We ran r2SCAN+rVV10 shifted to the HSE06 gap on C22H17N in C2 and found that its principal refractive index at 589 nm (40° from a) is 1.74, its refractive index n$_{b}$ at 589 nm is 1.95 and its index of refraction at 589 nm for light polarized 36° from the c-axis is 2.17. When C$_{4}$H$_{6}$LiN$_{3}$O$_{6}$ in P$\bar{1}$, no. 2 is calculated with r2SCAN+rVV10 shifted to the HSE06 gap, the index of refraction at 44° to the b-axis for a wavelength of 589 nm is 1.45, the index of refraction at 589 nm for light polarized 41° from the c-axis is 1.80 and the index of refraction at 46° to the b-axis for a wavelength of 589 nm is 1.85.